## Mn2GaC in P63/mmc, double counting: fixed, bands: pbesol, kelvin: 600
PBEsol+DMFT at 600 K with a fixed double counting, paramagnetic results
DMFT spectral gap in the paramagnetic state: 0.0 eV
largest persistent on-site moment along one axis in the paramagnetic DMFT solution: 1.68 μB
largest DMFT instantaneous local moment m_inst along the spin quantisation axis: 2.48 μB

## rubidium aluminate (RbAlO2) in Pbca, temperature: 300
Boltzmann equation in PET-MAD, on a structure that the potential relaxed and DFT didn't results
isotropic average of the lattice thermal conductivity κl at room temperature from MLP-based BTE calculations: 1.93 W/mK
highest principal lattice thermal conductivity at room temperature from the Peierls–Boltzmann equation with a machine-learned force field: 2.06 W/mK
phonon thermal conductivity κph in the direction where it is lowest, from the Boltzmann equation with an ML potential at room temperature: 1.77 W/mK
MLIP-based Boltzmann-transport lattice thermal conductivity anisotropy (highest/lowest direction) at room temperature: 1.17
orientation-averaged phonon thermal conductivity at room temperature excluding phonon-isotope scattering (BTE with MLIP force constants): 1.93 W/mK
mean frequency-normalised phonon linewidth at room temperature from MLIP-based Boltzmann transport: 7.50 %

## UNp2HfN4 in P2/m
DFT-r2SCAN results
total magnetic moment per atom: 0.00 μ_B/atom

## ScGaF6 in Fm-3m, holes
r2SCAN+SOC results
thermopower S with 1e+18 carriers/cm³ at 900 K: 897 μV/K
thermopower S with 1e+19 carriers/cm³ at 900 K: 699 μV/K
thermopower S with 1e+20 carriers/cm³ at 900 K: 501 μV/K
thermopower S with 1e+21 carriers/cm³ at 900 K: 302 μV/K